Task: estimate the PET-OMat-S (machine-learned potential) result for ScInN2 [#115].
Answer: volume of the conventional unit cell (4 atoms) 61.51 Å³ and volume per atom 15.38 Å³

Q: What does r2SCAN+SOC give for Ag3FrS2 [#164]?
A: The volume of the conventional unit cell (6 atoms) is 194.1 Å³.